Computed values

In3GaN4 (Pm) was studied in PBEsol, where its volume of the conventional unit cell equals 115.1 Å³ and its number of formula units Z equals 1.
Pr₃AsS₅Cl₂ (Cc) was studied in r2SCAN, where its volume of the conventional unit cell (44 atoms) equals 1085 Å³ and its volume per atom equals 24.66 Å³.
CuMnP (Pnma) was studied in HSE06, where its volume of the conventional unit cell equals 170.5 Å³ and its number of formula units Z equals 4.
GaInMgTe₄ (I-4) was studied in r2SCAN+rVV10, where its volume of the conventional unit cell equals 465.8 Å³ and its number of atoms in the cell equals 14.
Within PBEsol, SiVN₂F₂ (Pm) is found to have a volume of the conventional unit cell (6 atoms) of 78.45 Å³.
LaTiPt2Ga (I-4m2) was studied in vdW-DF-cx, where its volume of the conventional unit cell equals 196.9 Å³, its number of formula units Z equals 2 and its volume per atom equals 19.69 Å³.
TiLaAs₂ (P-3m1) was studied in r2SCAN+rVV10, where its volume of the conventional unit cell equals 93.36 Å³, its number of formula units Z equals 1 and its volume per atom equals 23.34 Å³.
TiWO5 (C2/m) was studied in r2SCAN+rVV10, where its volume of the conventional unit cell equals 331.2 Å³, its number of formula units Z equals 4 and its volume per atom equals 11.83 Å³.